Simulation summary

Task: estimate the r²SCAN result for CaMgZn2In (space group I-4m2).
Answer: frequency of the lowest Γ-point optical mode (negative values denote imaginary frequencies) 91.76 cm-1